Calculated properties

Calculations on beta-Ni(OH)2 with r2SCAN+U+rVV10 yield a magnetic moment of 0.00 μB per atom.
With r2SCAN meta-GGA, we obtain for NbW2Fe9 [#166] a magnetic moment of 1.73 μB per atom.
With r2SCAN+rVV10, we obtain for BaAg2F5 [#12] a magnetic moment of 0.00 μB per atom.
With GGA-PBEsol, we obtain for TlLa2VMo2O12 [#15] a magnetic moment of 0.00 μB per atom.